Computed values

VCl2 (Fd-3m) by r²SCAN+rVV10 → energy of formation -1.77 eV per atom [experiment: VCl2 (P-3m1): formation enthalpy -452 kJ/mol (298 K)]